As2O3 (Cc); r²SCAN+D4; total magnetic moment per formula unit 0.00 μB
Sr5BaAs3 (P1); DFT-r2SCAN (remark: the magnetic order is undecided); total magnetic moment per formula unit 0.60 μB